Calculated properties

[r²SCAN] CdGeO₃ ilmenite (R3̄), (011̄2) surface plane, O termination above CdO: vertical relaxation of surface oxygen (negative towards the centre of the slab) = 0.00 Å
[r2SCAN+U] Ba3Mn2O8 (R-3m), (10-11) surface, ending in half a plane of Ba over Ba and O: vertical relaxation of surface barium (negative towards the centre of the slab) = -0.50 Å
[r²SCAN] MgSO₄ (Pnma), (110) surface plane, O termination above O: vertical relaxation of surface oxygen (negative towards the centre of the slab) = 0.10 Å